Compound	Space group	System	Theory	Remark	Mixing energy [meV/atom]	Interaction parameter [eV per shared site]	Density [g/cm³]	Volume above Vegard's law [%]
LaCu₀.₇₅Rh₀.₂₅Ge₂	Cmcm, No. 63	random-alloy phase	DFT-r2SCAN	-	-3.9	-0.084	7.33	-0.1
La0.7Bi1.3Sn2O7	Fd-3m	random alloy	DFT-r2SCAN	The cell didn't keep the structure that is given, since the atoms of one kind of site moved 0.31 Å together, so its values are those of a distorted form	-15.4	-0.373	7.76	1.5